Calculated properties

formula, space group, system, method, oxygen adsorption energy calculated with the HSE06 hybrid functional [eV], sulfur adsorption energy calculated with the HSE06 hybrid functional [eV], difference in adsorption energies (O minus S) at the HSE06 level [eV]
SrCa3SnSi (strontium calcium tin silicide), R-3m, (0001) facet, the study of adsorption in HSE06 (starting from r2SCAN's structures), -0.22, -1.69, 1.47